r2SCAN+rVV10 gives monoclinic ScMn₃P₃ (space group P2₁/m, monoclinic) a density of 4.87 g/cm³, an energy above competing phases of 256 meV/atom, a cohesive energy of 4.26 eV/atom and a states at Fermi level of 0.34 per eV per atom.